Within HSE06, the Nb1 Ni2 (0 0 1) surface (I4/mmm, tetragonal) (11.7 Å slab) is found to have a work function of 5.28 eV.